Simulation summary

Q: What does DFT-r2SCAN give for the (010) surface of Mo2N (Pmmn) (ending in Mo2N over Mo2N)?
A: The tensile surface stress averaged over directions is 4.4 N/m.

Q: What does DFT-r2SCAN give for a (100)-oriented Fe2Co3Ni2 surface (C2/m) (Fe termination above Co)?
A: The tensile surface stress averaged over directions is 1.7 N/m.

Q: What does DFT-r2SCAN give for a (110)-oriented ScRhZn4 surface (F-43m) (a half-occupied layer of Zn termination above ScRhZn2)?
A: The tensile surface stress averaged over directions is 1.5 N/m.

Task: estimate the r²SCAN+U result for a (100)-oriented NaFe(SO4)F·2H2O surface (P2_1/m) (2 H termination above Na).
Answer: tensile surface stress averaged over directions 0.0 N/m

Task: estimate the DFT-r2SCAN result for a (101)-oriented DyCu2Ge2 surface (I4/mmm) (a half-occupied layer of Dy termination above Cu).
Answer: tensile surface stress averaged over directions 0.7 N/m

Q: What does DFT-r2SCAN give for a (110)-oriented NiRu2Ga3 surface (Cmmm) (a half-occupied layer of Ni termination above Ga)?
A: The tensile surface stress averaged over directions is 1.5 N/m.

Q: What does r²SCAN+rVV10 give for the (001) surface of IOF3 (P212121) (ending in F over F and I)?
A: The tensile surface stress averaged over directions is 0.2 N/m.

Q: What does DFT-r2SCAN give for the (001) surface of Sc2ZrN (Immm) (ending in Sc over ZrN)?
A: The tensile surface stress averaged over directions is 1.0 N/m.

Q: What does DFT-r2SCAN give for a (221)-oriented Mg4VN4 surface (P-1) (N termination above MgVN)?
A: The tensile surface stress averaged over directions is 2.1 N/m.

Task: estimate the DFT-r2SCAN result for a (101)-oriented Ti3Mn2Cu surface (P4/mmm) (TiMn termination above TiCu).
Answer: tensile surface stress averaged over directions 1.5 N/m

Task: estimate the DFT-r2SCAN result for the (001) surface of MgAl2 (I41/amd) (ending in MgAl over 2 Al).
Answer: tensile surface stress averaged over directions 1.8 N/m

Q: What does DFT-r2SCAN give for a (010)-oriented La3Ag4Si4 surface (Immm) (La3Ag4Si4 termination above La3Ag4Si4)?
A: The tensile surface stress averaged over directions is 0.9 N/m.

Q: What does DFT-r2SCAN give for a (0001)-oriented Hf2S surface (P-3m1) (a half-occupied layer of S termination above Hf)?
A: The tensile surface stress averaged over directions is 2.6 N/m.

Task: estimate the DFT-r2SCAN result for the (010) surface of MgIn2F4 (C2/c) (ending in 2 F over 2 In).
Answer: tensile surface stress averaged over directions 0.0 N/m

Task: estimate the DFT-r2SCAN result for a (011)-oriented RbHg2 surface (Imma) (Rb termination above Hg).
Answer: tensile surface stress averaged over directions 0.2 N/m

Q: What does r²SCAN+rVV10 give for a (0001)-oriented Rb3Nb2Br9 surface (P6_3/mmc) (Rb termination above 3 Br)?
A: The tensile surface stress averaged over directions is 0.1 N/m.

Task: estimate the DFT-r2SCAN result for a (1-10)-oriented Eu8In3 surface (P-1) (Eu termination above Eu3In2).
Answer: tensile surface stress averaged over directions 0.1 N/m

Task: estimate the r²SCAN+rVV10 result for a (20-1)-oriented Ba2SrCaSe4 surface (P2/m) (a half-occupied layer of Ba termination above Se).
Answer: tensile surface stress averaged over directions 0.3 N/m

Q: What does DFT-r2SCAN give for a (111)-oriented CrB-type ZrSi surface (Si termination above Zr)?
A: The tensile surface stress averaged over directions is 1.7 N/m.

Q: What does DFT-r2SCAN give for a (110)-oriented Heusler Ni2FeGa surface (Ni2FeGa termination above Ni2FeGa)?
A: The tensile surface stress averaged over directions is 3.3 N/m.

Q: What does r²SCAN+rVV10 give for a (100)-oriented Nd2BiN surface (P4/nmm) (Nd2BiN termination above Nd2BiN)?
A: The tensile surface stress averaged over directions is 1.5 N/m.

Q: What does r²SCAN+rVV10 give for the (100) surface of antiperovskite Ba3SnO (Pm-3m) (ending in half a plane of Ba2O over BaSn)?
A: The tensile surface stress averaged over directions is 0.9 N/m.

Task: estimate the DFT-r2SCAN result for a (0001)-oriented Zr10Al6O surface (P-31m) (a half-occupied layer of Zr termination above Zr3Al3).
Answer: tensile surface stress averaged over directions 2.1 N/m

Q: What does DFT-r2SCAN give for a (110)-oriented CuMnFeS4 surface (P4_122) (Cu termination above Mn2Fe2S8)?
A: The tensile surface stress averaged over directions is 1.4 N/m.

Task: estimate the r²SCAN+rVV10 result for a (111)-oriented Ba2CaSnS4 surface (P2/m) (Ba2CaSnS4 termination above Ba2CaSnS4).
Answer: tensile surface stress averaged over directions 0.4 N/m

Q: What does r²SCAN+rVV10 give for a (31-2)-oriented Sc4AsTe4 surface (C2/m) (Sc termination above Sc2AsTe4)?
A: The tensile surface stress averaged over directions is 1.1 N/m.

Task: estimate the DFT-r2SCAN result for the (001) surface of MgFeIr4Ga2 (P4/mmm) (ending in half a plane of MgGa over 2 Ir).
Answer: tensile surface stress averaged over directions 3.3 N/m

Q: What does r²SCAN+U give for a (130)-oriented AgNiF3 surface (Cmcm) (Ag termination above F)?
A: The tensile surface stress averaged over directions is 1.3 N/m.

Task: estimate the r²SCAN+U result for a (12-1)-oriented La3WO7 surface (P2_1/m) (a half-occupied layer of O termination above O and O).
Answer: tensile surface stress averaged over directions 0.8 N/m

Q: What does DFT-r2SCAN give for the (100) surface of ThCo2Sn2 (P4/nmm) (ending in ThCo2Sn2 over ThCo2Sn2)?
A: The tensile surface stress averaged over directions is 1.7 N/m.

Task: estimate the DFT-r2SCAN result for a (0001)-oriented LaAl2Ge2 surface (P-3m1) (Al termination above Ge).
Answer: tensile surface stress averaged over directions 1.5 N/m

Task: estimate the DFT-r2SCAN result for the (001) surface of ScPdSi (Pnma) (ending in Pd over Si).
Answer: tensile surface stress averaged over directions 2.3 N/m